DFT results

formula & symmetry & theory & theoretical band gap [eV] \\
\hline
orthorhombic BaN$_8$Si$_6$ & Imm2, no. 44 & DFT-HSE06 & 4.52 \\
YCu2Sb2O4Se2 & I4/mmm & r2SCAN+rVV10 & 0.00 \\
HfGeO4 & I41/amd & WC & 4.30 \\
BaIn2Se2S2 & Cccm & r2SCAN+rVV10 & 2.50 \\